{"formula": "LiTaMoO₆", "sg": "#113", "xc": "r2SCAN", "electron self-trapping energy [eV]": 0.57, "depth of the self-trapped electron's level [eV]": 1.41, "self-trapping energy of an electron on a metal or metalloid [eV]": 0.57}